First-principles data

- tetragonal LaZnGa6 (space group P4/mmm, no. 123): DFT-r2SCAN Tc (μ* = 0.10) 1.2 K, Tc (μ* = 0.16) 0.36 K
- orthorhombic Zr3TiBi2 (space group Immm, no. 71): DFT-r2SCAN DOS at the Fermi level 0.40 per eV per atom
- orthorhombic CsLaZnTe3 (space group Cmcm, no. 63): r²SCAN + spin-orbit coupling undoped Seebeck coefficient at 900 K in the density-of-states scattering model -429 μV K⁻¹
- tetragonal HfMnIn5 (space group P4/mmm, no. 123): DFT-r2SCAN second-order elastic constant C11 101 GPa, second-order elastic constant C12 26.0 GPa, second-order elastic constant C13 67.4 GPa, second-order elastic constant C33 98.9 GPa, second-order elastic constant C44 33.4 GPa, second-order elastic constant C66 18.1 GPa
- beta-SrHfS3: DFT-r2SCAN n(Hf 5d) per atom summed over filled states 2.6, n(S 3p) per atom summed over filled states 4.9, mean energy of the filled sulfur 3p states measured from the valence band edge -1.95 eV
- CsBa2BiO5 (space group Immm): DFT-r2SCAN n(Cs 5p) per atom summed over filled states 5.9, mean energy of the filled cesium 5p states measured from the valence band edge -7.07 eV, n(Ba 5p) per atom summed over filled states 5.9, mean energy of the filled barium 5p states measured from the valence band edge -10.58 eV, n(Bi 6s) per atom summed over filled states 1.0, mean energy of the filled bismuth 6s states measured from the valence band edge -8.16 eV
- tetragonal LiLa2Rh4As3 (space group P-4m2, no. 115): DFT-r2SCAN La quadrupolar coupling constant CQ (absolute value) 27.7 MHz, highest-frequency La NQR line 5.93 MHz
- Na2MnNpTe4 (space group P2/m): r²SCAN+rVV10 distance between the nearest manganese and tellurium atoms 2.87 Å, distance between the nearest neptunium and tellurium atoms 3.07 Å, distance between the nearest sodium and tellurium atoms 3.12 Å
- monoclinic Pr3GaTe2 (space group C2/m, no. 12): r²SCAN+rVV10 V/N 31.6 Å^3/atom
- BaPdPtGa2 (space group I-4m2): DFT-r2SCAN ΔEf -0.78 eV atom⁻¹
- SrCaGe(100)/IrF3(10-11): r²SCAN+rVV10 ideal work of separation (W_sep) 4.15 J m-2, shortest interfacial contact distance 2.22 Å, interfacial dipole shift -3.65 eV
- monoclinic Sb2SSeTe (space group C2/m, no. 12), nanosheet, 1-layer slab: HISS calculated min. direct gap 1.192 eV